According to GGA-PBEsol, Ga4Al3NSb6 (R3m) has an average volume per atom of 26.2 Å³ per atom.

According to HSE03+SOC, SrAuAs (#187) (+1.2% equibiaxial strain in (0001)) has an average volume per atom of 25.5 Å³ per atom.